Simulation summary

Compound, Symmetry, Method, Result
MoWC₂, "P3m1, no. 156", PET-MAD-S 1.6 (machine-learned potential), unit cell volume 50.62 Å³; number of formula units Z 1
La₄Ga₂Al, "R-3m, no. 166", GGA-PBEsol, unit cell volume (hexagonal axes) 586.0 Å³; number of formula units Z 3